DFT results

Formula & Symmetry & Theory & Cell volume [Å³] & Number of atoms in the cell \\
\hline
Rb2Mn2Sb2O7 & Imm2 & PBE+U & 591.5 & 26 \\